First-principles data

Ir₁₄Zn₁₄B in P3, #143
functional: revTPSS
volume of the unit cell: 390.9 Å³
number of formula units Z: 1

Nb2Ir in P42/mnm
functional: r2SCAN+rVV10
volume of the unit cell (30 atoms): 496.8 Å³
volume per atom: 16.56 Å³

Li4MnNb2WO12 in P1
functional: r2SCAN meta-GGA
volume of the unit cell: 200.8 Å³
number of formula units Z: 1

TaNb₃As₂P₂ in Cm, #8
functional: MACE-MPA-0 (machine-learned potential)
volume of the unit cell: 264.0 Å³
number of atoms in the cell: 16
volume per atom: 16.50 Å³

Ba₃MoO₆ in C2/m, #12
functional: r2SCAN meta-GGA
volume of the unit cell (20 atoms): 337.5 Å³
volume per atom: 16.87 Å³

TaMo₃Se₇Te in P3m1, #156
functional: HSE06+D3(BJ)
volume of the unit cell (Z = 1): 236.3 Å³
volume per atom: 19.69 Å³

gamma-TiCu in P4/nmm
functional: DFT (PBEsol)
volume of the unit cell: 55.28 Å³
number of formula units Z: 2
volume per atom: 13.82 Å³

Ti₃HfCP₃ in R3m, #160
functional: DFT (PBE)
volume of the unit cell (hexagonal axes): 353.2 Å³
number of formula units Z: 3

NbIn₅Al in Pm, #6
functional: r2SCAN meta-GGA
volume of the unit cell (77 atoms): 1823 Å³

Ti₇V₂Os₈Si₂ in I4/mmm, #139
functional: r2SCAN meta-GGA
volume of the unit cell: 537.7 Å³
number of atoms in the cell: 38

VNiSi in F4̄3m, #216
functional: MACE-MPA-0 (machine-learned potential)
volume of the unit cell: 164.6 Å³
number of formula units Z: 4

Sb₂Te₃ in Pnma, #62
functional: PBE+D4
volume of the unit cell (20 atoms): 631.9 Å³

Hf₄TlPbB₆ in P3m1, #156
functional: r2SCAN meta-GGA
volume of the unit cell: 163.2 Å³
number of formula units Z: 1

Rb3Ag in P21/m
functional: r2SCAN meta-GGA
volume of the unit cell (8 atoms): 527.4 Å³

La2SbSe in R-3m
functional: PET-OMat-S (machine-learned potential)
volume of the unit cell (hexagonal axes, Z = 3): 380.5 Å³

SiGe in Cmc2₁, #36
functional: PET-OMat-S (machine-learned potential)
volume of the unit cell: 175.6 Å³
number of formula units Z: 4

Ca₄PrO(BO₃)₃ in Cm, #8
functional: DFT-LDA
volume of the unit cell: 439.6 Å³
number of atoms in the cell: 36

Ga₃AlPAs₃ in P3m1, #156
functional: DFT (PBEsol)
volume of the unit cell (8 atoms): 176.5 Å³

Rb2PdF2I2 in Pmm2
functional: DFT (PBEsol)
volume of the unit cell (7 atoms): 212.5 Å³

YMoGa in P4/nmm, #129
functional: SevenNet-l3i5 (machine-learned potential)
remark: doubtful: it relaxed to a cell whose proportions differ from the given one's by over 8%
volume of the unit cell (Z = 2): 124.1 Å³

A15 V₃Si
functional: MS2
volume of the unit cell: 102.6 Å³
number of atoms in the cell: 8

HgZn4Te5 in I-4m2
functional: HSE06 hybrid DFT
volume of the unit cell (20 atoms): 604.1 Å³
volume per atom: 30.21 Å³

Ta₃Fe₈Ga in P3m1, #156
functional: r2SCAN meta-GGA
volume of the unit cell: 158.4 Å³
number of atoms in the cell: 12

MoRu₃P₂ in Pmc2₁, #26
functional: r2SCAN meta-GGA
volume of the unit cell (Z = 2): 159.4 Å³